First-principles data

NbSe2(0001)/AlSb(110) contact by r²SCAN+rVV10 with HSE06 band edges (remark: this method failed a lab check: a barrier's change between two metals on one substrate) => electron Schottky barrier 0.600 eV, hole Schottky barrier 0.954 eV
Cu2InGaTe4 (space group I-4, no. 82), free carriers (electrons) by r²SCAN with spin–orbit coupling (remark: The undoped crystal's own electrons and holes change the coefficient by 10 μV/K or more up to 10¹⁸ per cm³ at 900 K, and the second set's often at heavier doping and lower temperature too. Those values hang on the gap, and on giving electrons and holes the same relaxation time. r2SCAN usually makes a gap too narrow. HSE06 gives these bands a gap of 1.00 eV) => Seebeck coefficient at 900 K and a carrier concentration of 1e+18 cm⁻³ -272 μV K⁻¹, Seebeck coefficient at 900 K and a carrier concentration of 1e+19 cm⁻³ -313 μV K⁻¹, Seebeck coefficient at 900 K and a carrier concentration of 1e+20 cm⁻³ -204 μV K⁻¹, Seebeck coefficient at 900 K and a carrier concentration of 1e+21 cm⁻³ -100 μV K⁻¹
SrCaTeSe (space group R3m, no. 160), substitutional dysprosium on the calcium site (Dy(Ca)), in the growth limit that most favours this defect by r²SCAN+rVV10 with HSE06 band edges => charge-state +1 formation energy (E_F at the VB maximum) -1.85 eV, charge-state 0 formation energy (E_F at the VB maximum) 0.52 eV
Ca2SiB2O7 (space group P-42_1m, no. 113) by DFT-r2SCAN => pressure coefficient of the highest-frequency mode 3.1 cm-1/GPa, Grüneisen parameter γ_i of the highest-wavenumber mode 0.40, lowest mode gamma of vibrations at 50 cm-1 or higher 0.4, bulk modulus 154 GPa